First-principles data

PET-OMat-S (machine-learned potential) gives Ruddlesden-Popper Sr2TiO4 (No. 139) a unit cell volume (Z = 2) of 195.3 Å³ and a volume per atom of 13.95 Å³.